Calculated properties

With RPBE, we obtain for the (001) surface of C$_{3}$Hf$_{2}$Ta$_{2}$ [C2/m] (slab: large) a RPBE ΔE$_{ads}$(*F) of -2.36 eV.